First-principles data

r2SCAN run on YMg4Ni2 (P4_2/mnm) finished: unscreened plasma energy of the conduction electrons = 4.25 eV, minimum Drude plasma frequency over polarization directions = 3.79 eV, ħω of the lowest plasmon = 11.80 eV, −ε′/ε″ (633 nm) = 0.31, solar energy absorption of an opaque layer = 31 %, light transmittance τv of a 10 nm layer = 20 %
r2SCAN+rVV10 run on BaNiSb (P213) finished: unscreened plasma energy of the conduction electrons = 1.52 eV, ħω of the lowest plasmon = 11.39 eV, −ε′/ε″ (633 nm) = 0.00, solar energy absorption of an opaque layer = 55 %, light transmittance τv of a 10 nm layer = 41 %, absorptive part ε2 of the interband dielectric function averaged from 800 to 2500 nm = 19
r2SCAN run on NbCo2Rh (P4/mmm) finished: unscreened plasma energy of the conduction electrons = 4.31 eV, minimum Drude plasma frequency over polarization directions = 4.03 eV, ħω of the lowest plasmon = 13.87 eV, solar energy absorption of an opaque layer = 38 %, light transmittance τv of a 10 nm layer = 7 %, bandwidth of hyperbolic dispersion = 0.00 eV
r2SCAN run on YMgPd4Zn2 (R-3m) finished: unscreened plasma energy of the conduction electrons = 5.91 eV, minimum Drude plasma frequency over polarization directions = 4.52 eV, ħω of the lowest plasmon = 10.81 eV, −ε′/ε″ (633 nm) = 0.93, solar energy absorption of an opaque layer = 31 %, light transmittance τv of a 10 nm layer = 41 %
r2SCAN run on Ti2CoB2 (P4/mbm) finished: unscreened plasma energy of the conduction electrons = 2.99 eV, ħω of the lowest plasmon = 21.22 eV, solar energy absorption of an opaque layer = 48 %, light transmittance τv of a 10 nm layer = 20 %, bandwidth of hyperbolic dispersion = 0.00 eV, absorptive part ε2 of the interband dielectric function averaged from 800 to 2500 nm = 27
r2SCAN run on Pd5BiSb (P4/mmm) finished: unscreened plasma energy of the conduction electrons = 4.88 eV, minimum Drude plasma frequency over polarization directions = 4.62 eV, −ε′/ε″ (633 nm) = 0.42, solar energy absorption of an opaque layer = 39 %, light transmittance τv of a 10 nm layer = 29 %, bandwidth of hyperbolic dispersion = 0.00 eV
r2SCAN run on MgAuAl (Pnma) finished: unscreened plasma energy of the conduction electrons = 5.80 eV, minimum Drude plasma frequency over polarization directions = 5.39 eV, ħω of the lowest plasmon = 8.77 eV, −ε′/ε″ (633 nm) = 0.91, solar energy absorption of an opaque layer = 28 %, light transmittance τv of a 10 nm layer = 27 %
r2SCAN run on CrZnAl2 (P4/mmm) finished: unscreened plasma energy of the conduction electrons = 5.99 eV, minimum Drude plasma frequency over polarization directions = 5.79 eV, ħω of the lowest plasmon = 16.05 eV, solar energy absorption of an opaque layer = 41 %, light transmittance τv of a 10 nm layer = 21 %, bandwidth of hyperbolic dispersion = 0.00 eV
r2SCAN run on Ir2GeAs (Pmc21) finished: unscreened plasma energy of the conduction electrons = 3.69 eV, minimum Drude plasma frequency over polarization directions = 2.59 eV, ħω of the lowest plasmon = 22.31 eV, solar energy absorption of an opaque layer = 53 %, light transmittance τv of a 10 nm layer = 26 %, bandwidth of hyperbolic dispersion = 0.17 eV
r2SCAN run on Hf2Ni3AuAl2 (P3m1) finished: unscreened plasma energy of the conduction electrons = 3.50 eV, minimum Drude plasma frequency over polarization directions = 1.53 eV, ħω of the lowest plasmon = 15.90 eV, solar energy absorption of an opaque layer = 50 %, light transmittance τv of a 10 nm layer = 30 %, bandwidth of hyperbolic dispersion = 0.11 eV
r2SCAN run on MgPd6Al8 (R-3) finished: unscreened plasma energy of the conduction electrons = 5.40 eV, minimum Drude plasma frequency over polarization directions = 4.79 eV, ħω of the lowest plasmon = 16.47 eV, −ε′/ε″ (633 nm) = 0.20, solar energy absorption of an opaque layer = 40 %, light transmittance τv of a 10 nm layer = 35 %
r2SCAN run on Rh2PtSb (P4/mmm) finished: unscreened plasma energy of the conduction electrons = 3.35 eV, minimum Drude plasma frequency over polarization directions = 3.22 eV, ħω of the lowest plasmon = 19.48 eV, solar energy absorption of an opaque layer = 39 %, light transmittance τv of a 10 nm layer = 9 %, bandwidth of hyperbolic dispersion = 0.00 eV
r2SCAN run on Y4AgGa12 (Im-3m) finished: unscreened plasma energy of the conduction electrons = 4.21 eV, ħω of the lowest plasmon = 14.01 eV, −ε′/ε″ (633 nm) = 0.42, solar energy absorption of an opaque layer = 30 %, light transmittance τv of a 10 nm layer = 14 %, absorptive part ε2 of the interband dielectric function averaged from 800 to 2500 nm = 61
r2SCAN run on CaRhBN (P4/nmm) finished: unscreened plasma energy of the conduction electrons = 4.82 eV, minimum Drude plasma frequency over polarization directions = 0.52 eV, ħω of the lowest plasmon = 13.76 eV, solar energy absorption of an opaque layer = 43 %, bandwidth of hyperbolic dispersion = 1.13 eV
r2SCAN run on Ti3PtC (R-3c) finished: unscreened plasma energy of the conduction electrons = 2.67 eV, minimum Drude plasma frequency over polarization directions = 2.38 eV, ħω of the lowest plasmon = 11.34 eV, solar energy absorption of an opaque layer = 49 %, light transmittance τv of a 10 nm layer = 26 %, bandwidth of hyperbolic dispersion = 0.00 eV
r2SCAN run on Nb3As (P4_2/n) finished: unscreened plasma energy of the conduction electrons = 1.95 eV, ħω of the lowest plasmon = 21.35 eV, solar energy absorption of an opaque layer = 39 %, light transmittance τv of a 10 nm layer = 18 %, bandwidth of hyperbolic dispersion = 0.00 eV, absorptive part ε2 of the interband dielectric function averaged from 800 to 2500 nm = 53